Crystal	Space group	Case	Theory	Remark	Absolute Seebeck coefficient S(T = 900 K) at doping level N = 1e+18 cm⁻³ [μV K⁻¹]	Absolute Seebeck coefficient S(T = 900 K) at doping level N = 1e+19 cm⁻³ [μV K⁻¹]	Absolute Seebeck coefficient S(T = 900 K) at doping level N = 1e+20 cm⁻³ [μV K⁻¹]	Absolute Seebeck coefficient S(T = 900 K) at doping level N = 1e+21 cm⁻³ [μV K⁻¹]
cubic Mg$_{4}$B$_{6}$O$_{13}$	I$\bar{4}$3m	free holes	HSE06 + spin-orbit coupling	The holes are so heavy that they may hop rather than move in bands, which the calculation assumes	890	692	494	295